Calculated properties

Mg2Ni4C in I41/amd; MACE-MPA-0 (machine-learned potential); unit cell volume (Z = 4): 332.8 Å³; volume per atom: 11.89 Å³
green phase BaCuO5Tm2; RPBE; unit cell volume (Z = 4): 504.4 Å³
Mo2Ta5 in R-3m; EAM (force field); unit cell volume (hexagonal axes, 21 atoms): 362.6 Å³
W3Mo2Cl15 in R-3; r2SCAN+U+rVV10; unit cell volume (hexagonal axes, 120 atoms): 2891 Å³
Sr2SnZrO6 in P4/mmm; r²SCAN; unit cell volume: 138.4 Å³; number of atoms in the cell: 10
I4SiSr4 in C2/m; r2SCAN+rVV10; unit cell volume (Z = 4): 1467 Å³
rock-salt LaS in Fm-3m; HSE06; unit cell volume: 201.0 Å³; number of formula units Z: 4
Ba2IrNiO6 in C2/m; r2SCAN+U; unit cell volume (40 atoms): 544.8 Å³